First-principles data

Task: estimate the PBEsol result for trigonal V4C3S2 in P-3m1 (compare: mixture).
Answer: band gap calculated with the PBEsol functional 0.00 eV

Task: estimate the r2SCAN+rVV10 result for a cubic ScPtSb(100)/tetragonal K2MgH4(001) stack.
Answer: work per unit area to separate the interface into two free surfaces 0.72 J/m², minimum atom–atom distance between film and substrate 1.70 Å and interface dipole 2.72 eV

Task: estimate the r2SCAN+SOC result for hexagonal Tl3PO3S in P6_3.
Answer: VB spin splitting 29 meV, SOC-induced conduction-band spin splitting 7 meV and conduction-band spin-splitting coefficient α 0.19 eV Å

Task: estimate the r2SCAN result for tetragonal intermetallic La2ZnGa4Al3 in P-4m2.
Answer: wavelength of the reflectance dip 500 nm and reflectivity at the dip 59 %

Task: estimate the r2SCAN result for tetragonal europium ruthenium germanide (EuRu2Ge2) in I4/mmm.
Answer: d(log moment)/d(log volume) 0.02 and bulk modulus under hydrostatic loading 105 GPa

Q: What does r2SCAN+rVV10 give for triclinic rubidium silver niobium chloride (RbAg2NbCl8) in P-1?
A: The DOS effective mass m_d* of the conduction band is 1.5 mₑ, the N_c at 300 K is 4.8e+19 cm^-3, the energy difference between the first and second conduction bands is 0.21 eV, the m_h* is 1.9 mₑ, the effective hole mass for density of states calculations is 2.3 mₑ and the effective density of states for holes at T = 300 K is 8.6e+19 cm^-3.

Task: estimate the optB88-vdW result for monoclinic copper indium antimonide (Cu2In3Sb2) in C2/m.
Answer: electronic density of states near the Fermi level (within about 0.2 eV) 0.378 states/eV per atom

Q: What does r2SCAN give for monoclinic intermetallic Ba5Sr7Ca in C2/m?
A: The atomic volume is 59.7 Å3/atom.

Task: estimate the HSE06 result for monoclinic intermetallic MnNb4 in C2/m.
Answer: formation energy per atom 0.39 eV per atom

Task: estimate the HSE06+SOC result for triclinic lead gold iodide (Pb2AuI7) in P-1.
Answer: Seebeck coefficient S (undoped, DOS scattering, 600 K) -360 μV/K and Seebeck coefficient S (undoped, DOS scattering, 900 K) -358 μV/K

Task: estimate the r2SCAN result for TbGa in Cmcm.
Answer: CIE 1976 lightness 72, CIE a* 0.00, b* 6 and C* 6

Q: What does AM05 give for Mo on the Mg site in orthorhombic magnesium vanadium oxide (MgVO3) in Cmcm (25% Mo-doped)?
A: The total spin magnetic moment of the cell is 6 μB and the highest spin moment of any atom is 1.285 μB.

Q: What does r2SCAN give for rhombohedral intermetallic Sc4Pd2PtAg in R-3m?
A: The g(E_F) is 0.57 per eV per atom.

Q: What does r2SCAN give for orthorhombic Na2ZnSi2O6 in Fdd2 (at 300 kelvin)?
A: The median mean free path of heat-carrying phonons is 21 nm, the thermal-conductivity-weighted median phonon group velocity is 3.2 km/s and the median relaxation time τ of the heat carriers is 7.3 ps.

Q: What does r2SCAN give for cubic intermetallic MgTaRuPt in F-43m?
A: The ρ_calc is 13.32 g/cm³, the nearest-neighbor distance averaged over all atoms is 2.728 Å, the a is 6.300 Å and the avg. NN distance at the Pt site (8 neighbors) is 2.728 Å.

Q: What does r2SCAN give for orthorhombic magnesium nickel phosphide (MgNi5P3) in Cmcm?
A: The imaginary part of the interband dielectric function at 0.5 eV is 71, the imaginary part of the interband dielectric function at 0.75 eV is 42, the imaginary part of the interband dielectric function at 1 eV is 33, the imaginary part of the interband dielectric function at 1.25 eV is 29, the imaginary part of the interband dielectric function at 1.5 eV is 25 and the imaginary part of the interband dielectric function at 2 eV is 18.